| formula | symmetry | method | result |
|---|---|---|---|
| Y4SiN3 | #194 | r2SCAN | average volume per atom 16.8 Å^3/atom |
| LuPu2O4 | #227 | r2SCAN+U | principal EFG component Vzz at the Lu site 1.56 ×10²¹ V/m²; η of the EFG at Lu 0.75; absolute value of the nuclear quadrupole coupling constant of lutetium 131 MHz; highest zero-field quadrupole resonance frequency of the Lu nuclei 26.5 MHz; principal EFG component Vzz at the O site -0.95 ×10²¹ V/m²; η of the EFG at O 0.04 |